Calculated properties

r²SCAN predicts that GaAl$_2$As$_3$ (P3m1) (+3.6% isotropic strain within the (0001) plane) (remark: doubtful: two programs disagree under PBEsol) has a strain-induced change in total energy of 29.42 meV atom⁻¹. MACE-MPA-0 (machine-learned potential) predicts that BaCuSO (Pmmm) (+1.5% uniaxial deformation along [001], cell otherwise fixed) has a strain-induced change in total energy of 1.665 meV atom⁻¹ and a uniaxial tensile stress (negative in compression) of 1.681 GPa. rSCAN predicts that wurtzite CdS (under uniaxial strain of +1.5% in the [1$\bar{1}$00] direction) has a strain-induced change in total energy of 0.868 meV atom⁻¹ and a uniaxial tensile stress (negative in compression) of 0.754 GPa. vdW-DF2 predicts that InS (Pnnm) (+0.5% isotropic strain within the (001) plane) has a strain-induced change in total energy of 0.217 meV atom⁻¹ and a mean in-plane stress σ$_∥$ (positive = tensile) of 0.321 GPa.